Simulation summary

According to r2SCAN meta-GGA, NiTe2 [R-3m, No. 166] has a magnetization M of 0.00 μ_B/atom.
According to DFT (PBEsol), NaSbN2 [R-3m, No. 166] has an εs of 14.6.
According to r2SCAN+U, a neutral oxygen vacancy in O3-NaFeO2 (oxygen chemical potential at its upper limit) has an energy of formation of 4.43 eV.
According to optB86b-vdW, B3As2Bi [P3m1, No. 156] has a calculated band gap Eg of 0.31 eV.